Crystal  Space group  Functional  Result
ZnInF5  C2/c  r2SCAN meta-GGA  distance to the convex hull 62 meV atom⁻¹; cohesive energy E_c 3.83 eV/atom; ρ_calc 4.68 g/cm³
TlBaNpS4  I4mm  r2SCAN+rVV10  distance to the convex hull 151 meV atom⁻¹; cohesive energy E_c 4.62 eV/atom; ρ_calc 5.64 g/cm³; formation energy with SOC -1.480 eV/atom
GdCrRuO6  Cc  r2SCAN+U  distance to the convex hull 30 meV atom⁻¹; ρ_calc 6.17 g/cm³
NaCoF4  P21/c  r2SCAN+U  distance to the convex hull 0.0 meV atom⁻¹; ρ_calc 3.50 g/cm³